DFT results

r²SCAN+U run on Na4LiCe3O8 (R-3m) finished: μ0M = 0.051 T, spin polarization ratio at the Fermi level = 100 %